Formula & Symmetry & Case & Functional & Result \\
\hline
In0.244Ga0.756Sb & #216 & configurationally random alloy & r²SCAN+rVV10 & enthalpy of mixing 10.6 meV/atom; interaction parameter Ω 0.114 eV per shared site; mass density 5.63 g/cm³; excess volume over the linear Vegard interpolation between end members 0.0 % \\
CdS0.371Te0.629 & #216 & configurationally random alloy & r²SCAN+rVV10 & enthalpy of mixing 23.7 meV/atom; interaction parameter Ω 0.203 eV per shared site; mass density 5.54 g/cm³; excess volume over the linear Vegard interpolation between end members -0.6 % \\
LuRh0.5Ni0.5O3 & #62 & configurationally random alloy & r²SCAN+U & enthalpy of mixing -12.8 meV/atom; interaction parameter Ω -0.256 eV per shared site; net magnetic spin moment μ_spin 0.10 μB per atom; mass density 9.31 g/cm³; excess volume over the linear Vegard interpolation between end members 1.6 % \\
CdSnP0.5As1.5 & #122 & configurationally random alloy & r²SCAN+rVV10 & enthalpy of mixing 2.3 meV/atom; interaction parameter Ω 0.025 eV per shared site; mass density 5.47 g/cm³; excess volume over the linear Vegard interpolation between end members -0.1 % \\
BiSb3GeTe7 & #164 & configurationally random alloy & r²SCAN+rVV10 & enthalpy of mixing 0.7 meV/atom; interaction parameter Ω 0.011 eV per shared site; mass density 6.62 g/cm³; excess volume over the linear Vegard interpolation between end members 0.2 % \\
Sc0.5In1.5Si2O7 & C2/m & random alloy & r²SCAN & enthalpy of mixing 1.5 meV/atom; interaction parameter Ω 0.045 eV per shared site; mass density 4.61 g/cm³; excess volume over the linear Vegard interpolation between end members 0.1 % \\